DFT results

Q: What does r²SCAN give for AgCuZn2(11-20) surface in #166 (6.9 Å thick) (remark: doubtful: it includes the strain energy of another functional's geometry)?
A: The γ_surf is 1.18 J/m2.

Q: What does r²SCAN give for the (001) surface of BaMg5Au3 in Cmcm?
A: The γ_surf is 0.78 J/m2.

Task: estimate the r²SCAN result for MgTaIr2(112) surface in #139 (top layer MgTaIr2, then MgTaIr2).
Answer: γ_surf 1.99 J/m2

Task: estimate the r²SCAN result for Y3Ge8(011) surface in #71.
Answer: γ_surf 0.77 J/m2

Q: What does r²SCAN give for Co5Pt4Ge(211) surface in #83?
A: The γ_surf is 1.57 J/m2.

Task: estimate the r²SCAN result for the (01-15) surface of LaInPO in R-3m (ending in O over In).
Answer: γ_surf 0.62 J/m2

Q: What does GGA-PBEsol give for InGa3Al2N6(10-10) surface in #157 (4.8 Å thick)?
A: The γ_surf is 2.14 J/m2.

Task: estimate the GGA-PBEsol result for Au5Ag2(001) surface in #15 (11.2 Å thick).
Answer: γ_surf 1.21 J/m2

Q: What does r²SCAN give for CaNi4In6(10-10) surface in #187 (treated as non-magnetic)?
A: The γ_surf is 0.94 J/m2.

Q: What does r²SCAN give for Nb2Ir2InSb(001) surface in #122 (top layer half a plane of Ir, then Nb2InSb)?
A: The γ_surf is 2.36 J/m2.

Q: What does r²SCAN give for KPO2F2(211) surface in #62?
A: The γ_surf is 0.17 J/m2.

Q: What does r²SCAN give for Rb2Co2PtTe6(0001) surface in #162 (treated as non-magnetic)?
A: The γ_surf is 0.24 J/m2.

Q: What does r²SCAN give for the (001) surface of Ta7Nb in I4/mmm?
A: The γ_surf is 2.60 J/m2.

Task: estimate the r²SCAN result for the (110) surface of Sc2Pd2In in P4/mbm (ending in half a plane of In over Sc).
Answer: γ_surf 1.48 J/m2

Task: estimate the PET-OMat-S (machine-learned potential) result for AuGeP2(110) surface in #122 (9.8 Å thick).
Answer: γ_surf 0.55 J/m2

Task: estimate the HSEsol result for LaTaGe(100) surface in #129 (4.0 Å thick) (remark: doubtful: it includes the strain energy of another functional's geometry).
Answer: γ_surf 1.70 J/m2